Calculated properties

- Ac2SeSTe (P3m1): HSE06 energy of mixing from Ac2S2Te and Ac2Se2Te in the P-3m1 structure 14.17 meV/atom